DFT results

According to r²SCAN, spinel Al2HgSe4 has a calculated least direct gap with spin-orbit coupling of 0.83 eV.